DFT results

At the r2SCAN+rVV10 level, the Ta-V-Co-Cu compound Ta₂VCo₂Cu (C2/m, no. 12) shows a formation energy of -0.07 eV/atom.

According to r2SCAN+rVV10, CsNaNpTe3 (P21/m) has a formation energy of -1.16 eV/atom.

According to r2SCAN, La6CuIn5 (Cmmm) has a formation energy of -0.53 eV/atom.

According to r2SCAN, the sodium terbium holmium sulfide Na₃TbHo₂S₆ (C2/m, no. 12) has a formation energy of -2.15 eV/atom.

At the r2SCAN+rVV10 level, RbLiCeBr6 (P-31c) shows a formation energy of -1.81 eV/atom.

At the r2SCAN level, the scandium tantalum oxide ScTaO₄ (C2/c, no. 15) shows a formation energy of -3.43 eV/atom.

At the PET-OMAD-S (machine-learned potential) level, the yttrium zinc antimonide YZnSb (P6₃/mmc, no. 194) shows a formation energy of -0.62 eV/atom.

According to r2SCAN+rVV10, C5H9NO6P2S (P-1) has a formation energy of -0.83 eV/atom.

At the optB88-vdW level, CaLa4Au5 (P4/mmm) (remark: doubtful: it includes the strain energy of another functional's geometry) shows a formation energy of -0.83 eV/atom.

At the r2SCAN level, the Hf-V-Ni compound Hf₂V₅Ni₃ (R3̄m, no. 166) shows a formation energy of -0.16 eV/atom.

According to r2SCAN+rVV10, Au₂SrSiS₄ (I222, no. 23) has a formation energy of -0.92 eV/atom.

According to r2SCAN, Lu3Ru2Zn4 (C2/m) has a formation energy of -0.36 eV/atom.

According to r2SCAN+rVV10, the gold cadmium silicide Au₄Cd₃Si (I4/mmm, no. 139) has a formation energy of 0.02 eV/atom.

According to r2SCAN, MoHfCN (P6̄, no. 174) has a formation energy of -0.61 eV/atom.

According to r2SCAN, the Ta-Ni-Ru-Rh compound TaNiRuRh (Pmmm, no. 47) has a formation energy of -0.41 eV/atom.

According to r2SCAN, the barium titanium vanadium oxide BaTiV₂O₈ (C2/m, no. 12) has a formation energy of -2.98 eV/atom.

At the r2SCAN+rVV10 level, Pt3Te (I4/mmm) (no spin) shows a formation energy of -0.11 eV/atom.

At the r2SCAN+rVV10 level, the yttrium silver telluride Y₅AgTe₄ (I4/m, no. 87) shows a formation energy of -1.30 eV/atom.

According to HSE06, InBa₂O₃F (P4/nmm, no. 129) has a formation energy of -2.61 eV/atom.

At the r2SCAN level, Sr2AuGe (P21/m) shows a formation energy of -0.71 eV/atom.

According to r2SCAN, the La-Pt-Cu-Al compound La₂PtCu₃Al₄ (P4̄m2, no. 115) has a formation energy of -0.60 eV/atom.

At the r2SCAN level, the Ca-Pr compound CaPr₂ (P6₃/mmc, no. 194) shows a formation energy of 0.02 eV/atom.

According to PBEsol, Al₆GaP₄As₃ (R3m, no. 160) has a formation energy of -0.48 eV/atom.

According to r2SCAN+D3(BJ)+SOC, the Nb-Ru-Al compound Nb₂Ru₃Al (P4/mmm, no. 123) has a formation energy of -0.52 eV/atom.

According to PET-MAD-S 1.6 (machine-learned potential), Cd₄MgS₄Se (Imm2, no. 44) has a formation energy of -0.98 eV/atom.

According to r2SCAN0, Mo2BC (Cmcm) has a formation energy of -0.27 eV/atom.

According to r2SCAN, the Ni-Rh-Pt compound Ni₅Rh₆Pt (Cmmm, no. 65) has a formation energy of 0.02 eV/atom.

At the r2SCAN+rVV10 level, the cesium cerium beryllium selenide CsCeBeSe₄ (P2₁/m, no. 11) shows a formation energy of -1.40 eV/atom.

According to r2SCAN, the calcium yttrium tantalum oxide Ca₂YTaO₆ (I4/m, no. 87) has a formation energy of -3.39 eV/atom.

At the r2SCAN+rVV10 level, the nickel selenide Ni₂Se (Cmcm, no. 63) shows a formation energy of -0.18 eV/atom.

According to r2SCAN, Nb₂CP (P6₃/mmc, no. 194) has a formation energy of -0.89 eV/atom.

According to r2SCAN, TaNb2VN4 (P3m1) has a formation energy of -1.29 eV/atom.